Calculated properties

Crystal, Symmetry, Theory, Result
Ca2CN2O, R-3m, PBEsol, lowest optical phonon at the zone centre (negative if imaginary) 112.7 cm⁻¹; mean electronic relative permittivity 3.637; long-wavelength refractive index (mean over directions) 1.907; birefringence (extraordinary less ordinary index) 0.317
RuP₃O₉, P1̄, r2SCAN and HSE06, highest polar longitudinal frequency 1285 cm-1